MgZn2N2 [P-3m1], electrons by HSE06 + SOC => highest power factor over relaxation time (300 K) 1.5 ×10¹⁰ W/(m K² s), highest power factor over relaxation time (600 K) 4.2 ×10¹⁰ W/(m K² s), highest power factor over relaxation time (900 K) 7.6 ×10¹⁰ W/(m K² s)
Zn2Si2AsP3 [C2, monoclinic], p-type carriers by r2SCAN + SOC => highest power factor over relaxation time (with a coefficient of at least 100 microvolt per K, 300 K) 12 ×10¹⁰ W/(m K² s)
Cu4SiP8 [I4_1/a, tetragonal], p-type carriers by HSE06 + SOC => highest power factor over relaxation time (300 K) 17 ×10¹⁰ W/(m K² s), highest power factor over relaxation time (600 K) 38 ×10¹⁰ W/(m K² s), highest power factor over relaxation time (900 K) 55 ×10¹⁰ W/(m K² s)
Ba4SrO5 [I4/m, tetragonal], conduction electrons by HSE06 + SOC => highest power factor over relaxation time (300 K) 11 ×10¹⁰ W/(m K² s), highest power factor over relaxation time (600 K) 30 ×10¹⁰ W/(m K² s), highest power factor over relaxation time (900 K) 51 ×10¹⁰ W/(m K² s)
Cu2ZnSnS4 [P-42c, tetragonal], conduction electrons by r2SCAN + SOC (remark: The undoped crystal's own electrons and holes change the coefficient by 10 μV/K or more up to 10¹⁸ per cm³ at 600 K and up to 10¹⁹ at 900 K, and the second set's often at heavier doping and lower temperature too. Those values hang on the gap, and on giving electrons and holes the same relaxation time. r2SCAN usually makes a gap too narrow. HSE06 gives these bands a gap of 1.28 eV) => highest power factor over relaxation time (with a coefficient of at least 100 microvolt per K, 300 K) 1.3 ×10¹⁰ W/(m K² s), highest power factor over relaxation time (with a coefficient of at least 100 microvolt per K, 600 K) 4.2 ×10¹⁰ W/(m K² s)
Hg2GeSiP4 [I-4, tetragonal], conduction electrons by r2SCAN + SOC => highest power factor over relaxation time (with a coefficient of at least 100 microvolt per K, 300 K) 5.1 ×10¹⁰ W/(m K² s), highest power factor over relaxation time (with a coefficient of at least 100 microvolt per K, 600 K) 18 ×10¹⁰ W/(m K² s), highest power factor over relaxation time (with a coefficient of at least 100 microvolt per K, 900 K) 42 ×10¹⁰ W/(m K² s)
CaAs [P-62m], holes by r2SCAN + SOC (remark: The undoped crystal's own electrons and holes change the coefficient by 10 μV/K or more up to 10¹⁹ per cm³ at 300 K, up to 10²⁰ at 600 K and up to 10²⁰ at 900 K, and the second set's often at heavier doping and lower temperature too. Those values, of which some even have their sign reversed, hang on the gap, and on giving electrons and holes the same relaxation time. r2SCAN can close a real gap. HSE06 gives these bands a gap of 0.27 eV) => highest power factor over relaxation time (300 K) 3.6 ×10¹⁰ W/(m K² s), highest power factor over relaxation time (600 K) 13 ×10¹⁰ W/(m K² s), highest power factor over relaxation time (900 K) 23 ×10¹⁰ W/(m K² s)
Ag2Ga2Te3Se [C2, monoclinic], p-type carriers by HSE06 + SOC => highest power factor over relaxation time (300 K) 5.3 ×10¹⁰ W/(m K² s), highest power factor over relaxation time (600 K) 18 ×10¹⁰ W/(m K² s), highest power factor over relaxation time (900 K) 32 ×10¹⁰ W/(m K² s)
double perovskite La2ZnTiO6, conduction electrons by r2SCAN + SOC => highest power factor over relaxation time (300 K) 10 ×10¹⁰ W/(m K² s), highest power factor over relaxation time (600 K) 14 ×10¹⁰ W/(m K² s), highest power factor over relaxation time (900 K) 13 ×10¹⁰ W/(m K² s)
Ga2Ge2O7 [C2/m, monoclinic], p-type carriers by r2SCAN + SOC => highest power factor over relaxation time (300 K) 24 ×10¹⁰ W/(m K² s), highest power factor over relaxation time (600 K) 34 ×10¹⁰ W/(m K² s), highest power factor over relaxation time (900 K) 33 ×10¹⁰ W/(m K² s)
CdC2O4·3H2O [P-1, triclinic], p-type carriers by HSE06 + SOC (remark: The holes are so heavy that they may hop rather than move in bands, which the calculation assumes) => highest power factor over relaxation time (300 K) 12 ×10¹⁰ W/(m K² s), highest power factor over relaxation time (600 K) 13 ×10¹⁰ W/(m K² s), highest power factor over relaxation time (900 K) 14 ×10¹⁰ W/(m K² s)
perovskite KZnF3 [Pm-3m, cubic], p-type carriers by HSE06 + SOC => highest power factor over relaxation time (300 K) 39 ×10¹⁰ W/(m K² s), highest power factor over relaxation time (600 K) 70 ×10¹⁰ W/(m K² s), highest power factor over relaxation time (900 K) 93 ×10¹⁰ W/(m K² s)